Calculations on PdSeS [Cc, No. 9] with r2SCAN meta-GGA yield an enthalpy of formation of -0.3 eV per atom.
Calculations on NaGaS2 [I4/mcm, No. 140] with r2SCAN+rVV10 yield an enthalpy of formation of -1.1 eV per atom.
With GGA-PBEsol, we obtain for Ta3Ru2W [P4/mmm] an enthalpy of formation of -0.3 eV per atom.
With r2SCAN meta-GGA, we obtain for CdCr2Se4 [P6_3mc, No. 186] an enthalpy of formation of -0.8 eV per atom.
Calculations on KSbSe2 [Pm] with r2SCAN+rVV10 yield an enthalpy of formation of -0.8 eV per atom.
Calculations on CsPt2Ga [I-42d, No. 122] with GGA-PBE yield an enthalpy of formation of 0.1 eV per atom.
Calculations on AlMoO3 [R-3] with r2SCAN+U+rVV10 yield an enthalpy of formation of -2.7 eV per atom.
With r2SCAN+rVV10, we obtain for Y8C4I5 [P2/m, No. 10] an enthalpy of formation of -1.0 eV per atom.